DFT results

Compound & Symmetry & System & Theory & Result \\
\hline
Ba14Sn3As12 & R3 & - & r2SCAN+rVV10 & ratio of bulk modulus to shear modulus 1.66; P-wave velocity V_P 3.46 km/s; shear wave velocity 2.00 km/s; average sound velocity 2.22 km/s; Debye temperature (Θ_D) 205 K; glass limit of κ_lat 0.40 W/(m·K) \\
YMo2SbO9 & C2/c & Cr on the Mo site, at (0.25, 0.19, 0.7), Wyckoff 8f & HSE06 & transition level ε(−/0) measured from the VBM 2.69 eV; transition level ε(−/0) measured down from the CBM 1.54 eV; transition level ε(2−/−) measured from the VBM 3.26 eV; transition level ε(2−/−) measured down from the CBM 0.97 eV \\
V4Rh2Pt3 & C2/m & - & r2SCAN & ΔH_f -0.5 eV per atom \\
CsNa2Bi & P-3m1 & - & r2SCAN+rVV10 & VB1–VB2 splitting 0.00 eV \\